DFT results

Ge2NbV2Zr [P4mm] / HSEsol / volume of the conventional unit cell (Z = 1) 93.01 Å³
C7H5Br2NO2 [P-1] / r2SCAN+D3(BJ) / volume of the unit cell (Z = 2) 409.4 Å³
In3P2Sb [Imm2] / DFT (r2SCAN) / unit cell volume (Z = 2) 342.8 Å³ / volume per atom 28.57 Å³
Ag3BiGa2Se6 [I-4] / DFT (PBEsol) / unit cell volume (48 atoms) 1265 Å³
GeSSe [Cc] / optB88-vdW / volume of the conventional unit cell (12 atoms) 309.4 Å³
ordered Ta1.5Nb0.5VN3 [P3] / DFT (LDA) / unit cell volume (12 atoms) 124.8 Å³ / volume per atom 10.40 Å³
In4O9Pb3 [R32] / DFT (PBEsol) / unit-cell volume (hexagonal axes, 48 atoms) 707.6 Å³
Pd9Pb [Cmmm] / DFT (r2SCAN) / unit cell volume 313.8 Å³ / number of atoms in the cell 20 / volume per atom 15.69 Å³
B2 RuTi / PET-MAD (a learned potential that was trained on r2SCAN), at its own relaxed structure and not DFT's / unit cell volume 29.04 Å³ / number of atoms in the cell 2
ordered CdBe2S1.5Se1.5 [P3m1] / HISS+SOC / conventional cell volume 227.8 Å³ / number of atoms in the cell 12
AlTaV2 [P4/mmm] / DFT (r2SCAN) / unit cell volume 61.88 Å³ / number of atoms in the cell 4
Mo3Ta2 [I4/mmm] / mBEEF / volume of the unit cell 160.1 Å³ / number of formula units Z 2